tetragonal Li₈N₂Te in I4₁md, no. 109, tellurium vacancy defect
functional: hybrid DFT (HSE06)
transition level above valence band (+2/+1): 0.91 eV
transition level below conduction band (+2/+1): 2.48 eV
transition level above valence band (+1/0): 1.54 eV
transition level below conduction band (+1/0): 1.85 eV

n = 2 Ruddlesden–Popper Sr₃Ti₂O₇, chlorine on the oxygen site, reduced coordinates (0, 0, 0.31), position 4e
functional: r²SCAN with HSE06 band edges
remark: further charges may be stable
transition level above valence band (+1/0): 3.44 eV
transition level below conduction band (+1/0): 0.00 eV

β-PtO₂, oxygen vacancy defect
functional: DD-RSH-CAM
remark: further charges may be stable
transition level above valence band (+1/0): 0.25 eV
transition level below conduction band (+1/0): 1.78 eV

cubic Ba₂TiSnO₆ in Fm-3m, no. 225, titanium antisite on the tin site
functional: r²SCAN with HSE06 band edges
remark: further charges may be stable
transition level above valence band (+2/0): 0.59 eV
transition level below conduction band (+2/0): 3.89 eV
transition level above valence band (0/-1): 3.71 eV
transition level below conduction band (0/-1): 0.77 eV
transition level above valence band (-1/-2): 3.90 eV
transition level below conduction band (-1/-2): 0.58 eV

chalcopyrite CuBSe₂ in I-42d, no. 122, fluorine on the selenium site
functional: r²SCAN with HSE06 band edges
transition level above valence band (+1/-1): 1.03 eV
transition level below conduction band (+1/-1): 1.36 eV
transition level above valence band (-1/-2): 2.12 eV
transition level below conduction band (-1/-2): 0.28 eV

triclinic Bi₂₅GaO₃₉ in P1, no. 1, bismuth self-interstitial
functional: r²SCAN with HSE06 band edges
remark: further charges may be stable
transition level above valence band (+3/+1): 2.56 eV
transition level below conduction band (+3/+1): 0.86 eV

Pb2ZrTiO6 in P4mm, Zr on Ti's site
functional: r²SCAN with HSE06 band edges
remark: further charges may be stable
transition level above valence band (+2/0): 0.04 eV
transition level below conduction band (+2/0): 3.44 eV

β-Si3N4 in P63/m, C on Si's site
functional: DD-RSH-CAM
transition level above valence band (+2/+1): 0.09 eV
transition level below conduction band (+2/+1): 6.82 eV
transition level above valence band (+1/0): 0.84 eV
transition level below conduction band (+1/0): 6.08 eV
transition level above valence band (0/-1): 4.91 eV
transition level below conduction band (0/-1): 2.00 eV

hexagonal CaZnOS in P6₃mc, no. 186, fluorine on the sulfur site
functional: hybrid DFT (HSE06)
transition level above valence band (+1/-1): 2.59 eV
transition level below conduction band (+1/-1): 1.45 eV

andalusite (Al₂SiO₅), titanium on the aluminum site, reduced coordinates (0, 0, 0.24), position 4e
functional: r²SCAN with HSE06 band edges
transition level above valence band (+1/0): 3.95 eV
transition level below conduction band (+1/0): 2.88 eV
transition level above valence band (0/-1): 6.01 eV
transition level below conduction band (0/-1): 0.82 eV

monoclinic SiSe₂ in P2₁/c, no. 14, silicon antisite on the selenium site, reduced coordinates (0.49, 0.19, 0.73), position 4e
functional: DD-RSH-CAM
transition level above valence band (-1/-2): 3.14 eV
transition level below conduction band (-1/-2): 0.72 eV

orthorhombic La₂WO₆ in Pmn2₁, no. 31, lanthanum antisite on the tungsten site, crystallographic site 2a located at 0, 0.25, 0.52
functional: r²SCAN with HSE06 band edges
transition level above valence band (0/-1): 1.36 eV
transition level below conduction band (0/-1): 2.98 eV
transition level above valence band (-1/-3): 1.85 eV
transition level below conduction band (-1/-3): 2.49 eV

monoclinic SrAl₄O₇ in C2/c, no. 15, titanium on the aluminum site, frac. coords [0.17, 0.09, 0.79], Wyckoff symbol 8f
functional: r²SCAN with HSE06 band edges
transition level above valence band (+1/0): 4.17 eV
transition level below conduction band (+1/0): 1.37 eV

tetragonal Mg₂TeSe in I-42d, no. 122, selenium vacancy defect
functional: r²SCAN+rVV10 with HSE06 band edges
remark: further charges may be stable
transition level above valence band (+2/0): 1.51 eV
transition level below conduction band (+2/0): 1.76 eV
transition level above valence band (0/-1): 3.05 eV
transition level below conduction band (0/-1): 0.22 eV

CuAu-I ordered InGaAs₂ in P-4m2, no. 115, complex formed by an arsenic vacancy defect and tin on the indium site, ordered alloy
functional: hybrid DFT (HSE06)
transition level above valence band (+2/0): 0.55 eV
transition level below conduction band (+2/0): 0.08 eV

monoclinic Na₂Te₂O₅ in C2/c, no. 15, tellurium self-interstitial
functional: hybrid DFT (HSE06)
remark: further charges may be stable
transition level above valence band (+4/+2): 1.17 eV
transition level below conduction band (+4/+2): 2.92 eV
transition level above valence band (+2/0): 1.93 eV
transition level below conduction band (+2/0): 2.16 eV
transition level above valence band (0/-2): 2.90 eV
transition level below conduction band (0/-2): 1.19 eV

monoclinic Zn₃SeS₂ in Cc, no. 9, nitrogen on the selenium site
functional: r²SCAN with HSE06 band edges
transition level above valence band (0/-1): 0.10 eV
transition level below conduction band (0/-1): 2.89 eV

scheelite-type KTcO4 in I41/a, Mo on Tc's site
functional: DD-RSH-CAM
remark: further charges may be stable
transition level above valence band (+1/0): 3.42 eV
transition level below conduction band (+1/0): 3.69 eV
transition level above valence band (0/-1): 3.97 eV
transition level below conduction band (0/-1): 3.14 eV

monoclinic ZrTiS₄ in C2/m, no. 12, sulfur vacancy defect, Wyckoff site 4i, x = 0.12, y = 0, z = 0.77
functional: r²SCAN+rVV10 with HSE06 band edges
remark: further charges may be stable
transition level above valence band (+2/+1): 0.93 eV
transition level below conduction band (+2/+1): 0.19 eV

NASICON-type RbZr₂(PO₄)₃, scandium on the zirconium site
functional: r²SCAN with HSE06 band edges
remark: further charges may be stable
transition level above valence band (0/-1): 1.53 eV
transition level below conduction band (0/-1): 4.79 eV

SrMg2As2 in P-3m1, interstitial H
functional: DD-RSH-CAM
transition level above valence band (+1/-1): 1.04 eV
transition level below conduction band (+1/-1): 1.10 eV

4H-SiC, complex formed by sulfur on the carbon site and magnesium on the silicon site
functional: DFT (r2SCAN)
remark: at or just beyond a band edge in HSE06
transition level above valence band (+2/+1): -0.26 eV

orthorhombic Mg₃(BO₃)₂ in Pnnm, no. 58, boron vacancy defect
functional: hybrid DFT (HSE06)
transition level above valence band (-2/-3): 4.54 eV
transition level below conduction band (-2/-3): 2.73 eV

tetragonal K₅AgO₂S in P4/mmm, no. 123, oxygen vacancy defect
functional: DD-RSH-CAM
remark: further charges may be stable
transition level above valence band (+2/+1): 0.20 eV
transition level below conduction band (+2/+1): 4.49 eV
transition level above valence band (+1/0): 2.74 eV
transition level below conduction band (+1/0): 1.96 eV